Calculated properties

formula	theory	valence-band edge of NaCl above that of CaZrO3 [eV]	conduction-band edge of NaCl above that of CaZrO3 [eV]
cubic NaCl (100) grown on orthorhombic CaZrO3 (001), fit 2	r2SCAN+rVV10 with HSE06 band edges	-0.571	0.482